Simulation summary

Formula, Space group, System, Theory, Binding energy E_b of one inserted H atom [eV], Partial atomic volume of a single added H atom [Å³], ΔM_tot of the cell on adding one H atom [Bohr magnetons]
Yb6Cu22Zn, "R3m, no. 160", point defect H_i, r²SCAN, 1.11, -3.2, 0.00